Calculated properties

r²SCAN+rVV10 predicts that YPoBr (Pmmn) has an energy above hull of 28 meV/atom, a cohesive energy of 4.43 eV/atom, a density of 5.80 g/cm³ and a formation energy with spin-orbit coupling of -1.600 eV/atom. r²SCAN gives bikitaite (LiAlSi2O6·H2O) (P1) an energy above hull of 2 meV/atom, a cohesive energy of 5.58 eV/atom and a density of 2.30 g/cm³. In experiments on it, the density is 2.28 g/cm³ (bikitaite, calculated from X-ray cell).